[PET-OMat-S (machine-learned potential)] Hf2Ru2SiGe3 [Amm2]: shear modulus (Hill average) = 54.74 GPa, Young's modulus (Hill average) = 146.8 GPa, Poisson's ratio (Hill average) = 0.341, longitudinal speed of sound in a polycrystal = 4.697 km/s, transverse speed of sound in a polycrystal = 2.310 km/s, elastic Debye temperature = 304.6 K
[DFT (PBEsol)] In2Al2GaP4As [Imm2] (remark: doubtful): static permittivity = 12.8
[r2SCAN+rVV10] C₁₄H₁₈Ag₂Br₄N₂ [P2₁/c]: shear modulus = 3.8 GPa, Young's modulus = 10.5 GPa, Poisson ratio = 0.36, density = 2.57 g/cm³, hydrostatic bulk modulus = 12.0 GPa, universal anisotropy index = 2.6
[HSE06 with spin–orbit coupling] KYTe2 [R-3m]: undoped Seebeck coefficient (c, 900 K) = -680 μV/K
[PET-MAD-S 1.6 (machine-learned potential)] In₂GaTe₃ [P-3m1], -2% equibiaxial strain in (0001): volume = 28.0 Å³/atom
[DFT (r2SCAN)] Mg₅WRh₆ [Immm]: mean Bader charge (Mg) = 1.59 e, mean Bader charge (W) = 0.93 e, mean Bader charge (Rh) = -1.48 e
[r2SCAN with HSE06 band edges] BaSi₆N₈ [Imm2], H in an interstitial position, growth conditions most conducive to defect formation (remark: further charges may be stable): formation energy with Fermi level at valence band top (charge +1) = -1.46 eV, formation energy with Fermi level at valence band top (charge -1) = 4.63 eV
[HSE06+D3] C6H3I2NO3 [P-1]: calculated band gap = 2.79 eV